First-principles data

Compound, Space group, Case, Theory, Remark, Result
In₂S₂Se, No. 44, -, DFT-r2SCAN, -, harmonic average of the effective mass of holes over crystal directions 1.021 m_e
carbon diselenide, No. 205, -, r2SCAN+rVV10, -, harmonic average of the effective mass of holes over crystal directions 1.164 m_e; Hill shear modulus 3.71 GPa; VRH Young's modulus 9.62 GPa; elastic stiffness c11 11.63 GPa; elastic stiffness c12 6.07 GPa
Pb₄CdMgS₂Se₄, No. 8, -, DFT (LDA), doubtful, harmonic average of the effective mass of holes over crystal directions 0.374 m_e
AlFeLa₂O₆, No. 87, -, r2SCAN+rVV10, not the ground state, harmonic average of the effective mass of holes over crystal directions 1.530 m_e; largest single-site spin moment (m_max) 4.031 Bohr magnetons
Au₂KAsO₄, No. 23, -, PBEsol+U+D3(BJ), doubtful: the gap is so narrow that the bands may be inverted, harmonic average of the effective mass of holes over crystal directions 0.752 m_e
magnesium acetylide, No. 136, -1.5% biaxial strain in the (100) plane, DFT-r2SCAN, -, harmonic average of the effective mass of holes over crystal directions 1.396 m_e; E(ε) − E(0) 1.405 meV per atom; avg. in-plane stress (+ = tension) -1.130 GPa
trippkeite (copper(II) metaarsenite), -, -1.5% biaxial strain in the (110) plane, rev-vdW-DF2, doubtful, harmonic average of the effective mass of holes over crystal directions 3.074 m_e
PtNiMn₂S₄O₁₆, No. 12, -, HSEsol, doubtful, harmonic average of the effective mass of holes over crystal directions 7.827 m_e